CuAu$_2$ZnGa (P2$_1$/m, no. 11)
functional: r²SCAN
cell volume V: 152.5 Å³
number of formula units Z: 2

YFeOSe2 (C2/m)
functional: SevenNet-0 (machine-learned potential)
unit cell volume: 350.6 Å³
number of atoms in the cell: 20

BaSO$_4$ (Cmcm, no. 63)
functional: r²SCAN
cell volume V (Z = 4): 393.4 Å³
volume per atom: 16.39 Å³

Pt3PdSi2 (Cm)
functional: vdW-DF-cx
unit cell volume: 186.0 Å³
number of formula units Z: 2

antiperovskite Co$_4$N
functional: optB86b-vdW
cell volume V: 50.46 Å³
number of formula units Z: 1

2H-GaS
functional: rVV10
unit cell volume (8 atoms): 178.2 Å³

ZrS$_2$ (R$\bar{3}$m, no. 166)
functional: LDA
unit cell volume (hexagonal axes, Z = 6): 386.6 Å³

Ti$_{12}$Mo$_4$N$_{15}$ (Fmm2, no. 42)
functional: r²SCAN
cell volume (Z = 4): 1215 Å³

ZrMnFe (Amm2)
functional: PBEsol
volume of the unit cell: 328.1 Å³
number of atoms in the cell: 24
volume per atom: 13.67 Å³

Ta$_2$Ru (C2/m, no. 12)
functional: r²SCAN
cell volume V (Z = 4): 198.4 Å³

Zr$_4$CoAg$_3$ (P4/mmm, no. 123)
functional: r²SCAN
conventional cell volume: 151.8 Å³
number of formula units Z: 1

MnCu$_4$ (I4/m, no. 87)
functional: r²SCAN
volume of the conventional unit cell (10 atoms): 120.4 Å³

Ti$_4$InSnC$_2$ (P$\bar{6}$m2, no. 187)
functional: r²SCAN
cell volume: 119.6 Å³
number of formula units Z: 1

YBi$_3$O$_6$ (R$\bar{3}$, no. 148)
functional: r²SCAN
conventional cell volume (hexagonal axes, 60 atoms): 1039 Å³
volume per atom: 17.31 Å³

BaCaAsF (P4/nmm)
functional: r²SCAN
conventional cell volume: 214.3 Å³
number of formula units Z: 2

MgCo2Zn3Sn2 (P3m1)
functional: PBEsol
volume of the conventional unit cell: 126.8 Å³
number of formula units Z: 1

HgMg$_3$SeTe$_3$ (Amm2, no. 38)
functional: r²SCAN
unit cell volume: 514.9 Å³
number of formula units Z: 2
volume per atom: 32.18 Å³

Rh$_2$RuO$_6$ (P4$_2$/mnm, no. 136)
functional: r²SCAN
cell volume (Z = 2): 186.8 Å³
volume per atom: 10.38 Å³

Y$_2$PtGa$_3$ (Cm, no. 8)
functional: r²SCAN
unit-cell volume (Z = 2): 238.1 Å³

TiNiCuSi$_2$ (I$\bar{4}$m2, no. 119)
functional: r²SCAN
conventional cell volume: 130.3 Å³
number of atoms in the cell: 10
volume per atom: 13.03 Å³

Ge$_3$Si (P6$_3$mc, no. 186)
functional: PBEsol
volume of the conventional unit cell: 177.0 Å³
number of formula units Z: 2

Ti$_3$Sn (Pmmn, no. 59)
functional: PBEsol
volume of the unit cell (Z = 2): 139.0 Å³

Ta3Nb5 (Pmmm)
functional: PET-OMat-S (machine-learned potential)
unit cell volume (8 atoms): 146.4 Å³

Ga$_{12}$Sn$_5$SiO$_{30}$ (Amm2, no. 38)
functional: r2SCANh
volume of the conventional unit cell (96 atoms): 1111 Å³
volume per atom: 11.57 Å³

Mg$_3$La (Pm$\bar{3}$m, no. 221)
functional: PBEsol
unit cell volume (4 atoms): 108.8 Å³

HfZr$_3$Ru$_4$Sb$_4$ (P$\bar{4}$3m, no. 215)
functional: LDA
volume of the unit cell: 241.8 Å³
number of formula units Z: 1

SnSiO$_4$ (Pc, no. 7)
functional: TPSS
unit cell volume: 194.5 Å³
number of formula units Z: 2

BaZrP$_2$ (P4/nmm, no. 129)
functional: PBEsol
unit cell volume (Z = 2): 221.3 Å³
volume per atom: 27.66 Å³

MgAl$_2$Se$_4$ (I$\bar{4}$2m, no. 121)
functional: PET-OMat-S (machine-learned potential)
cell volume (14 atoms): 361.9 Å³

MgZn3O4 (Pmm2)
functional: SevenNet-l3i5+D3(BJ) (machine-learned potential)
unit cell volume: 96.61 Å³
number of formula units Z: 1
volume per atom: 12.08 Å³

rock-salt ScN (Fm-3m)
functional: PW91
unit-cell volume: 91.59 Å³
number of atoms in the cell: 8

TiSeS (P-4m2)
functional: PBEsol
volume of the conventional unit cell (Z = 8): 476.1 Å³
volume per atom: 19.84 Å³